First-principles data

Crystal & Symmetry & Theory & Result \\
\hline
Mg6HfO8 & Fm-3m & r2SCAN meta-GGA & cell volume V 627.9 Å³; number of atoms in the cell 60; volume per atom 10.47 Å³ \\
zinc-blende InP & F-43m & GFN1-xTB (tight binding) & volume of the conventional unit cell (8 atoms) 213.3 Å³ \\
Eu2Pd3 & Immm & r2SCAN meta-GGA & unit cell volume (10 atoms) 221.0 Å³; volume per atom 22.10 Å³ \\
MnNi & P4/mmm & revPBE+D3 & cell volume V (2 atoms) 22.48 Å³ \\
RbAuCl4 (rubidium tetrachloroaurate) & C2/c & AM05 & unit-cell volume (Z = 4) 780.0 Å³ \\
Sr2HfSnO6 & I4/m & PW91 & cell volume (Z = 2) 279.3 Å³ \\
Ba2YMoO6 & Fm-3m & r2SCAN meta-GGA & conventional cell volume (Z = 4) 592.4 Å³ \\
Hf2ZrTiN4 & Pmm2 & SevenNet-0 (machine-learned potential) & unit cell volume 91.27 Å³; number of formula units Z 1 \\
BaMnO2 & Imma & r2SCAN meta-GGA & cell volume V 262.7 Å³; number of atoms in the cell 16 \\
CoAsTe & P213 & r²SCAN+rVV10 & volume of the conventional unit cell (Z = 4) 212.3 Å³ \\
YNi2Ge2 & I4/mmm & r2SCAN meta-GGA & cell volume V (10 atoms) 159.2 Å³ \\
K7NaSr8PbSn7HCl38F & P1 & r²SCAN+rVV10 & unit cell volume 1675 Å³; number of atoms in the cell 64 \\